Computed values

Formula; Symmetry; System; Functional; Theoretical band gap [eV]; experimental value
BaSrInSbO6; F-43m; -; DFT-HSE06; 2.9; -
SiTe; P63mc; -; BEEF-vdW; 0.0; SiTe (amorphous): optical gap = 1.24 eV (mobility edge to mobility edge transition, pump-probe reflectivity)
Ta4Cr2C3; P3m1; -; DFT-PBEsol; 0.0; -
CaCl2F8; C2/c; -; DFT-HSE06; 5.8; -
L12 TaCo3; Pm-3m; uniaxial strain ∥ [111]: -3%; DFT-PBEsol; 0.0; -
Rb3La2YSe6; C2/m; -; DFT-HSE06; 2.9; -
Cs2GeSi; Ibca; -; DFT-HSE06; 1.6; -
scheelite-type SrMoO4; I41/a; +1.5% biaxial strain in the (001) plane; DFT-HSE06; 5.2; -
C16H16N4O; P-1; -; r2SCAN+rVV10; 2.3; -
Hg3MgS4; Amm2; +3.6% [001]/[010] shear strain; HSE12; 1.4; -
Ga7BN8; Cm; -; r2SCAN+rVV10; 2.5; -
RbHgGa2I8; P-3; -; DFT-HSE06; 0.5; -
GeSi3; Pmn21; -; ωB97X; 5.2; -
L21 FeCo2Ge; -; uniaxial strain ∥ [110]: +1.2%; WC; 0.0; -
Cu2MgSiSeS3; Pmn21; random solid solution; DFT-HSE06; 2.8; -
CuAuSn; I4/mmm; +3% biaxial strain in (001), no Poisson relaxation; DFT-HSE06; 0.0; -